Formula	Space group	Theory	Remark	Result
Au-In compound AuIn	Pm-3m	MACE-MPA-0 (machine-learned potential)	-	unit-cell volume 42.38 Å³; number of atoms in the cell 2; volume per atom 21.19 Å³
ScHfTi2Sb2 (scandium hafnium titanium antimonide)	I4mm	DFT (r2SCAN)	-	unit-cell volume (Z = 2) 247.3 Å³; volume per atom 20.61 Å³
Sr-Ti-Ir-Al compound SrTiIrAl	F-43m	PET-OMat-S (machine-learned potential)	-	unit-cell volume (Z = 4) 295.5 Å³
NbW4S10 (niobium tungsten sulfide)	Cm	r2SCAN+D3(BJ)	-	unit-cell volume 542.3 Å³; number of atoms in the cell 30
La-Pd-Cd compound La2Pd15Cd2	R-3m	DFT (r2SCAN)	-	unit-cell volume (hexagonal axes) 1001 Å³; number of atoms in the cell 57; volume per atom 17.57 Å³
Na2LiBa3SbBi2	Amm2	BEEF-vdW	-	unit-cell volume 655.2 Å³; number of formula units Z 2; volume per atom 36.40 Å³
Hg2SeTe	R3m	Stillinger-Weber (force field)	-	unit-cell volume (hexagonal axes, 24 atoms) 740.1 Å³
MgIn3O (magnesium indium oxide)	Pm-3m	N12	-	unit-cell volume (5 atoms) 108.5 Å³
AlBP2	Pmma	rev-vdW-DF2	-	unit-cell volume 154.0 Å³; number of atoms in the cell 8; volume per atom 19.25 Å³
AgMg2NpO6 (silver magnesium neptunium oxide)	R3	DFT (r2SCAN)	-	unit-cell volume (hexagonal axes, 30 atoms) 369.3 Å³
Ca-La-Pd-Au compound CaLaPdAu	F-43m	revTPSS	-	unit-cell volume (Z = 4) 379.7 Å³
La2ZnTiO6 (lanthanum zinc titanate)	R-3	B1WC	-	unit-cell volume (hexagonal axes, Z = 3) 359.1 Å³; volume per atom 11.97 Å³
PbTaS2 (lead tantalum sulfide)	P63/mmc	vdW-DF-cx	-	unit-cell volume (8 atoms) 171.6 Å³
InAl5As3Sb3	P3m1	hybrid DFT (HSE06)	-	unit-cell volume 323.7 Å³; number of atoms in the cell 12
β-cristobalite silicon(IV) oxide	I-42d	PBEsol+D3	doubtful: it relaxed to a cell whose proportions differ from the given one's by over 8%	unit-cell volume 156.4 Å³; number of formula units Z 4
Ba2YAg3O6 (barium yttrium silver oxide)	P4/mmm	DFT-PBEsol	-	unit-cell volume (Z = 1) 201.0 Å³